1. La2LuAlO6 in R3: GGA-PBE conventional cell volume (hexagonal axes) 425.5 Å³, number of atoms in the cell 30
2. lanthanum bismuth plutonium oxide (LaBiPuO$_{2}$) in I4mm: r²SCAN conventional cell volume (10 atoms) 223.8 Å³, volume per atom 22.38 Å³
3. xenon in Pm$\bar{3}$n: DFT-LDA conventional cell volume (8 atoms) 426.7 Å³
4. Mg2Zn2S3Te in Amm2: DFT-LDA conventional cell volume (16 atoms) 358.8 Å³, volume per atom 22.42 Å³
5. Ta2NbN3 in Imm2: GGA-PBEsol conventional cell volume 269.9 Å³, number of atoms in the cell 24
6. Al7HfTa16O48 in Fmmm: r2SCANh conventional cell volume (Z = 4) 3110 Å³
7. tantalum niobium platinum silicide (TaNb$_{3}$Pt$_{2}$Si$_{4}$) in Cm: PET-OMat-S (machine-learned potential) conventional cell volume 311.2 Å³, number of atoms in the cell 20
8. scandium palladium silicide (ScPd$_{2}$Si$_{2}$) in I4/mmm: r²SCAN conventional cell volume 160.1 Å³, number of atoms in the cell 10
9. lead(II) zirconate in P4mm: DFT-LDA conventional cell volume 70.50 Å³, number of atoms in the cell 5
10. Pd-Pt-Cu compound PdPtCu$_{5}$ in Cm: MACE-MPA-0 (machine-learned potential) conventional cell volume (14 atoms) 185.6 Å³
11. Ag-Al compound AgAl in P2$_{1}$3: GGA-PBEsol conventional cell volume 131.0 Å³, number of formula units Z 4, volume per atom 16.37 Å³
12. scandium sesquioxide in R$\bar{3}$c: DFT-LDA conventional cell volume (hexagonal axes) 337.9 Å³, number of formula units Z 6
13. lithium barium aluminum fluoride (LiBaAlF$_{6}$) in P2$_{1}$/c: r²SCAN conventional cell volume 460.1 Å³, number of formula units Z 4, volume per atom 12.78 Å³
14. lanthanum chromium carbide (La$_{2}$Cr$_{2}$C$_{3}$) in C2/m: GGA-PBEsol conventional cell volume 206.2 Å³, number of atoms in the cell 14, volume per atom 14.73 Å³
15. CsCl-type HfRh: r²SCAN conventional cell volume (2 atoms) 34.44 Å³, volume per atom 17.22 Å³
16. HLi$_{2}$PSe$_{4}$ in P1: HSE conventional cell volume 177.2 Å³, number of atoms in the cell 8, volume per atom 22.15 Å³
17. Sc-Cu-Ru compound Sc$_{2}$CuRu in P4/mmm: GGA-PBEsol conventional cell volume (Z = 1) 64.66 Å³
18. Mg-Ti compound MgTi in R$\bar{3}$m: DFT-LDA conventional cell volume (hexagonal axes, 6 atoms) 107.7 Å³
19. cesium gadolinium cadmium selenide (CsGdCdSe$_{3}$) in Cmcm: r²SCAN conventional cell volume 781.2 Å³, number of formula units Z 4, volume per atom 32.55 Å³
20. V-Sn compound VSn in P6/mmm: GGA-PBEsol conventional cell volume 115.6 Å³, number of formula units Z 3
21. Sc5Pd2Sb in I4/mcm: GGA-PBEsol conventional cell volume (32 atoms) 653.4 Å³, volume per atom 20.42 Å³
22. Ta4AlGe in I422: HSE conventional cell volume (Z = 2) 201.9 Å³
23. Ba$_{2}$IKO$_{6}$ in Fm$\bar{3}$m: r²SCAN conventional cell volume 644.0 Å³, number of formula units Z 4, volume per atom 16.10 Å³
24. barium gallium oxide (Ba$_{2}$GaO$_{3}$) in Pc: r²SCAN conventional cell volume (24 atoms) 470.4 Å³